Calculated properties

Crystal & Space group & Theory & Average energy of a set of vacancies [eV] \\
\hline
Al1 Cu1 Ni1 & Cmcm & r2SCAN meta-GGA & 1.30 \\
Fe3 Hf2 Si1 & P6$_{3}$/mmc & r2SCAN meta-GGA & 2.99 \\
AcMg2Si2 & P4/mmm & r2SCAN meta-GGA & 1.54 \\
Nb1 Si4 V1 & P2 & r2SCAN meta-GGA & 2.25 \\
Hf1 Sc3 Si8 & Pmm2 & r2SCAN meta-GGA & 1.55 \\
Al5 Mn3 & P4/mmm & r2SCAN meta-GGA & 1.29 \\
UPdGe & Pnma & r2SCAN meta-GGA & 1.75 \\
Mg2 Si10 Sr11 & C2/m & r2SCAN meta-GGA & 1.12 \\
Mg1 Si3 Y4 & I4/mcm & r2SCAN meta-GGA & 1.83 \\